r2SCAN meta-GGA predicts that Sr8RuPtO12 [R-3] has a unit-cell volume (hexagonal axes, Z = 3) of 984.1 Å³.
GGA-PBEsol gives Al$_{4}$S$_{2}$Te$_{3}$Se [No. 1] a unit-cell volume of 272.8 Å³ and a number of atoms in the cell of 10.
SCAN+rVV10 gives SnW3S7Te [P3m1] a unit-cell volume of 238.2 Å³ and a number of formula units Z of 1.
GGA-PBEsol predicts that Sc2Mn2PbSi [Imma] has a unit-cell volume (Z = 4) of 423.0 Å³ and a volume per atom of 17.62 Å³.